At the r2SCAN+D3(BJ)-ATM level, CdZn2S3 (Cc) shows a one-third of the trace of the high-frequency dielectric tensor of 5.482 and a static refractive index n(0) averaged over directions of 2.341.

According to GAM, CdB2TiO6 (R-3) has a one-third of the trace of the high-frequency dielectric tensor of 4.531, a static refractive index n(0) averaged over directions of 2.129 and a ne − no of -0.226.

According to r2SCAN, Zn3MgCd2Te6 (P1) has a one-third of the trace of the high-frequency dielectric tensor of 7.187 and a static refractive index n(0) averaged over directions of 2.681.

At the PBEsol level, Li4RbCsCl6 (C2/m) shows a one-third of the trace of the high-frequency dielectric tensor of 2.769 and a static refractive index n(0) averaged over directions of 1.664.

Experiment gives HfTiO4 (orthorhombic, Pbcn) a refractive index of 2.08 (film, at 550 nm, as deposited, XPS Hf:Ti 0.48:0.52). At the PBEsol level, HfTiO4 (P-421m) shows a one-third of the trace of the high-frequency dielectric tensor of 6.154, a static refractive index n(0) averaged over directions of 2.481 and a ne − no of 0.141.

At the r2SCAN+D4 level, chalcopyrite-type CuPN2 (-3.6% strain along the [001] axis, no transverse cell relaxation) shows a one-third of the trace of the high-frequency dielectric tensor of 6.028, a static refractive index n(0) averaged over directions of 2.455 and a ne − no of -0.052.

According to r2SCAN, MgCd5S4Te2 (Pmm2) (remark: doubtful) has a one-third of the trace of the high-frequency dielectric tensor of 5.855 and a static refractive index n(0) averaged over directions of 2.420.

At the r2SCAN+D4 level, Ga2SrO4 (Fd-3m) shows a one-third of the trace of the high-frequency dielectric tensor of 3.791, a static refractive index n(0) averaged over directions of 1.947 and a ne − no of 0.000.

At the r2SCAN level, Zn3MgSe2STe (Pm) shows a one-third of the trace of the high-frequency dielectric tensor of 5.958 and a static refractive index n(0) averaged over directions of 2.441.

At the PBEsol level, CdMg2CaO4 (Cmmm) shows a one-third of the trace of the high-frequency dielectric tensor of 4.107 and a static refractive index n(0) averaged over directions of 2.026.

According to r2SCAN, Sr6Te3S2Se (C2) has a one-third of the trace of the high-frequency dielectric tensor of 4.920 and a static refractive index n(0) averaged over directions of 2.218.

According to PBEsol, TiAg2BeSe4 (I-42m) (lattice fixed to that of BeAg2TiS4) (remark: doubtful) has a one-third of the trace of the high-frequency dielectric tensor of 11.23 and a static refractive index n(0) averaged over directions of 3.352.